Simulation summary

1. hexagonal Y-Ru-Cd compound YRu2Cd3 in P6/mmm: PBEsol+SOC density of states within about 0.2 eV of the Fermi energy 1.067 states/eV per atom
2. hexagonal yttrium nickel boride (YNi3B2) in P6/mmm, at the lattice parameters of YRh3B2: DFT (LDA) density of states within about 0.2 eV of the Fermi energy 0.716 states/eV per atom, largest local magnetic moment (spin contribution) 0.000 μB
3. 1T-TiSe2, shear strain of +4.5% between the [1-100] and [0001] directions: HSE06+D3(BJ) density of states within about 0.2 eV of the Fermi energy 0.101 states/eV per atom
4. TiNbMo3Al in Amm2: r²SCAN+SOC density of states within about 0.2 eV of the Fermi energy 0.919 states/eV per atom
5. beta-MgAgSb, ε_biax = +1.5% in the (100) plane: SCAN density of states within about 0.2 eV of the Fermi energy 0.122 states/eV per atom, strain energy per atom 3.281 meV atom⁻¹, mean in-plane stress σ∥ (positive = tensile) 1.618 GPa
6. Mg3Au2In in P4/mmm: DFT-r2SCAN density of states within about 0.2 eV of the Fermi energy 0.252 states/eV per atom
7. ZrTi2Pt in Ama2: r²SCAN+rVV10 density of states within about 0.2 eV of the Fermi energy 1.186 states/eV per atom
8. trigonal Ag3 F2 H1 in P-3m1: MS0 density of states within about 0.2 eV of the Fermi energy 0.073 states/eV per atom
9. cubic titanium germanide (TiGe) in P213: BEEF-vdW density of states within about 0.2 eV of the Fermi energy 1.015 states/eV per atom
10. monoclinic Al2 As3 N3 P2 in Cm: DFT-r2SCAN density of states within about 0.2 eV of the Fermi energy 0.056 states/eV per atom
11. orthorhombic Mn-Fe-Zn compound MnFeZn4 in Immm, shear strain of +3.38% between the [100] and [001] directions: DFT-r2SCAN density of states within about 0.2 eV of the Fermi energy 0.350 states/eV per atom, spin polarisation of the electronic states near the Fermi level -38.90 %, largest local magnetic moment (spin contribution) 3.816 μB, strain energy per atom 2.751 meV atom⁻¹, shear stress τ 1.889 GPa
12. orthorhombic copper gallium antimonide (Cu6GaSb) in Pmm2, shear strain of +6.75% between the [001] and [100] directions: DFT-PBEsol density of states within about 0.2 eV of the Fermi energy 0.270 states/eV per atom, strain energy per atom 9.839 meV atom⁻¹, shear stress τ 3.678 GPa
13. hexagonal Ba-Au-Cu compound BaAu3Cu2 in P6/mmm, at the lattice parameters of BaPt3Cu2: DFT (LDA) density of states within about 0.2 eV of the Fermi energy 0.362 states/eV per atom
14. Pd in Im-3m: WC density of states within about 0.2 eV of the Fermi energy 1.253 states/eV per atom, mean carrier speed at the Fermi energy 4.874 10⁵ m/s
15. tetragonal Ta-Zn-Al compound TaZnAl2 in P4/mmm: DFT-r2SCAN density of states within about 0.2 eV of the Fermi energy 0.387 states/eV per atom, mean carrier speed at the Fermi energy 6.608 10⁵ m/s
16. cubic gold indium antimonide (AuInSb) in F-43m, (110) surface plane, 9.4 Å slab: r²SCAN+SOC (remark: doubtful) density of states within about 0.2 eV of the Fermi energy 0.470 states/eV per atom